Computed values

| Crystal | Symmetry | Functional | Result |
|---|---|---|---|
| Eu2IrH5 | I4mm | r2SCAN shifted to the HSE06 gap | ordinary-ray index of refraction at a wavelength of 589 nm 2.49; index of refraction along c at a wavelength of 589 nm 2.68 |
| BaSr$_3$Bi$_2$O | I4mm | r2SCAN shifted to the HSE06 gap+SOC | ordinary-ray index of refraction at a wavelength of 589 nm 3.27; index of refraction along c at a wavelength of 589 nm 3.67 |
| ScPSe3S | P-1 | r2SCAN+rVV10 shifted to the HSE06 gap | principal refractive index at 589 nm (axis inclined 19° to c) 2.62; refractive index at 589 nm for light polarized at 13° to b 2.91; refractive index at 589 nm for light polarized almost perpendicular to the bc plane 3.07 |
| Ge$_3$Cl$_5$F | Cm | r2SCAN+rVV10 shifted to the HSE06 gap | n(589 nm) at 33° from the a axis 2.03; principal refractive index at 589 nm (axis inclined 27° to c) 2.07; index of refraction along b at a wavelength of 589 nm 2.19 |
| CsLiRhF$_6$ | P312 | r2SCAN shifted to the HSE06 gap | ordinary-ray index of refraction at a wavelength of 589 nm 1.62; index of refraction along c at a wavelength of 589 nm 1.57 |
| MoN2F5 | Immm | r2SCAN+U+rVV10 shifted to the HSE06 gap | real part of the refractive index for E ∥ a at 589 nm 1.51; index of refraction along b at a wavelength of 589 nm 1.77; index of refraction along c at a wavelength of 589 nm 1.72 |
| BaCaSe2 | R3m | r2SCAN+rVV10 shifted to the HSE06 gap | ordinary-ray index of refraction at a wavelength of 589 nm 2.33; index of refraction along c at a wavelength of 589 nm 2.44 |
| SnSe$_5$ | C2/m | r2SCAN+rVV10 shifted to the HSE06 gap | index of refraction at 589 nm for light polarized perpendicular to the ab-plane 5.52; real part of the refractive index for E ∥ a at 589 nm 5.28; index of refraction along b at a wavelength of 589 nm 6.26 |
| BiAlPd2Hf2 | I-42d | r2SCAN shifted to the HSE06 gap | ordinary-ray index of refraction at a wavelength of 589 nm 4.99; index of refraction along c at a wavelength of 589 nm 5.49 |
| VI$_2$Br | Amm2 | r2SCAN+U+rVV10 shifted to the HSE06 gap | real part of the refractive index for E ∥ a at 589 nm 3.11; index of refraction along b at a wavelength of 589 nm 1.95; index of refraction along c at a wavelength of 589 nm 2.63 |
| K2PaSb2Se6 | C2/m | r2SCAN+rVV10 shifted to the HSE06 gap | index of refraction at 589 nm for light polarized perpendicular to the ab-plane 2.51; n(589 nm) at 29° from the a axis 3.00; refractive index at 589 nm for light polarized at 29° to b 3.01 |
| CuC$_{10}$N$_2$H$_8$I$_2$Cl$_2$ | P$\bar{1}$ | r2SCAN+rVV10 shifted to the HSE06 gap | n(589 nm) at 22° from the a axis 1.74; refractive index at 589 nm for light polarized at 10° to b 1.92; principal refractive index at 589 nm (axis inclined 16° to c) 2.14 |
| TlGaUCl$_6$ | P$\bar{3}$1c | r2SCAN+U shifted to the HSE06 gap | ordinary-ray index of refraction at a wavelength of 589 nm 1.87; index of refraction along c at a wavelength of 589 nm 1.81 |
| YTeCl | Pmmn | r2SCAN+rVV10 shifted to the HSE06 gap | real part of the refractive index for E ∥ a at 589 nm 2.53; index of refraction along b at a wavelength of 589 nm 2.89; index of refraction along c at a wavelength of 589 nm 2.30 |
| BaTiF$_5$ | C2/c | r2SCAN+U shifted to the HSE06 gap | index of refraction along c at a wavelength of 589 nm 1.45; index of refraction along b at a wavelength of 589 nm 1.45; index of refraction for 589 nm light polarized perpendicular to the bc-plane 1.49 |
| Sr$_4$SbAsBr$_2$ | P2/m | r2SCAN+rVV10 shifted to the HSE06 gap | index of refraction for 589 nm light polarized perpendicular to the bc-plane 2.73; index of refraction along b at a wavelength of 589 nm 2.84; index of refraction along c at a wavelength of 589 nm 3.02 |
| Bi$_4$VTe$_7$ | P$\bar{3}$m1 | r2SCAN+rVV10 shifted to the HSE06 gap | ordinary-ray index of refraction at a wavelength of 589 nm 5.99; index of refraction along c at a wavelength of 589 nm 5.65 |
| NaO2 | Pnnm | r2SCAN shifted to the HSE06 gap | real part of the refractive index for E ∥ a at 589 nm 1.59; index of refraction along b at a wavelength of 589 nm 1.58; index of refraction along c at a wavelength of 589 nm 1.48 |
| ordered K$_{0.5}$Na$_{0.5}$ZnP | P$\bar{3}$m1 | r2SCAN shifted to the HSE06 gap | ordinary-ray index of refraction at a wavelength of 589 nm 3.33; index of refraction along c at a wavelength of 589 nm 2.52 |
| SiTe$_2$ | I$\bar{4}$2d | r2SCAN+rVV10 shifted to the HSE06 gap | ordinary-ray index of refraction at a wavelength of 589 nm 3.37; index of refraction along c at a wavelength of 589 nm 3.22 |
| SrBi2SnS6 | R3 | r2SCAN shifted to the HSE06 gap+SOC | ordinary-ray index of refraction at a wavelength of 589 nm 3.83; index of refraction along c at a wavelength of 589 nm 3.80 |
| C$_{21}$H$_{14}$ClNO | P$\bar{1}$ | r2SCAN+rVV10 shifted to the HSE06 gap | refractive index at 589 nm for light polarized at 16° to b 1.69; n(589 nm) at 26° from the a axis 1.97; principal refractive index at 589 nm (axis inclined 15° to c) 2.27 |
| LaBiO3 | R3c | r2SCAN shifted to the HSE06 gap | ordinary-ray index of refraction at a wavelength of 589 nm 2.31; index of refraction along c at a wavelength of 589 nm 2.28 |
| K$_3$Na$_2$TcO$_6$ | C2/m | r2SCAN shifted to the HSE06 gap | index of refraction along b at a wavelength of 589 nm 2.31; principal refractive index at 589 nm (axis inclined 5° to c) 2.32; refractive index at 589 nm for light polarized almost perpendicular to the bc plane 2.33 |